r2SCAN meta-GGA gives Ir2 Mg2 Si1 in P4/mbm, No. 127 an Ir 5d partial density of states at the Fermi level per eV per Ir atom of 0.53 and a Si 3p partial density of states at the Fermi level per eV per Si atom of 0.34.
r2SCAN+rVV10 gives GeTe$_{2}$ (germanium ditelluride) in C2/c, No. 15 a Ge 4s partial density of states at the Fermi level per eV per Ge atom of 0.018, a Ge 4p partial density of states at the Fermi level per eV per Ge atom of 0.007, a Te 5s partial density of states at the Fermi level per eV per Te atom of 0.001 and a Te 5p partial density of states at the Fermi level per eV per Te atom of 0.11.